Formula, Symmetry, Functional, Result
cubic Ba₂NiTaO₆, Fm3̄m, r2SCAN+U, unscreened plasma energy of free electrons 2.62 eV; lowest plasmon 1.77 eV; width of clear window above plasmon 2.34 eV; sunlight absorbed by an opaque piece 70 %; daylight through a 10 nm film 94 %; mean interband ε2 from 800 to 2500 nm 6.0
monoclinic GaSnS₃, P2₁, r2SCAN+rVV10, unscreened plasma energy of free electrons 1.93 eV; least unscreened plasma energy over polarisations 0.67 eV; lowest plasmon 0.89 eV; interband onset 2.07 eV; width of clear window above plasmon 1.18 eV; sunlight absorbed by an opaque piece 72 %
cubic Sc₃PtN, Pm3̄m, r2SCAN meta-GGA, unscreened plasma energy of free electrons 3.55 eV; lowest plasmon 12.33 eV; sunlight absorbed by an opaque piece 54 %; daylight through a 10 nm film 39 %; mean interband ε2 from 800 to 2500 nm 22
tetragonal La₂Rh₄CuGa₃, P4̄m2, r2SCAN meta-GGA, unscreened plasma energy of free electrons 3.04 eV; least unscreened plasma energy over polarisations 2.04 eV; lowest plasmon 13.02 eV; plasmonic quality −ε1/ε2 at 633 nm 0.06; sunlight absorbed by an opaque piece 41 %; daylight through a 10 nm film 22 %